YCu2Si2 (Fmmm) was studied in HSE12s, where its cell volume (20 atoms) equals 316.3 Å³.

Within PBEsol, HgCd3ZnTe5 (R3m) is found to have a volume of the conventional unit cell (hexagonal axes, 30 atoms) of 989.0 Å³.